Simulation summary

[DFT-r2SCAN] Cu₂₇Pb₂Sn₂₄Bi₄ (#12): K0 = 74 GPa